Calculated properties

Task: estimate the GGA-PBEsol result for the tin beryllium selenide SnBeSe₂ [R-3m, rhombohedral].
Answer: unit-cell volume (hexagonal axes, Z = 3) 239.3 Å³

Task: estimate the r²SCAN result for the rubidium iridium fluoride RbIrF₇ [P-1, triclinic].
Answer: unit-cell volume 283.7 Å³, number of formula units Z 2 and volume per atom 15.76 Å³

Task: estimate the r²SCAN result for the cobalt hafnium germanide Co₂HfGe [Fm-3m, cubic].
Answer: cell volume 214.9 Å³, number of atoms in the cell 16 and volume per atom 13.43 Å³

Task: estimate the r2SCAN+SOC result for PdIn [R-3m].
Answer: conventional cell volume (hexagonal axes, 6 atoms) 109.0 Å³

Task: estimate the GGA-PBEsol result for S₃Se₂Zn₅ [C2, monoclinic].
Answer: unit cell volume 408.1 Å³, number of atoms in the cell 20 and volume per atom 20.40 Å³

Task: estimate the r2SCAN+D3(BJ) result for fluorite-type Cl₂Sr [Fm-3m, cubic].
Answer: unit cell volume 336.5 Å³, number of formula units Z 4 and volume per atom 28.04 Å³

Q: What does GGA-PBEsol give for the strontium calcium gold antimonide SrCaAuSb [F-43m, cubic]?
A: The unit cell volume (16 atoms) is 436.2 Å³.

Q: What does r²SCAN give for TiMn7Ni8Sb8 [F-43m]?
A: The unit cell volume (Z = 4) is 1644 Å³ and the volume per atom is 17.13 Å³.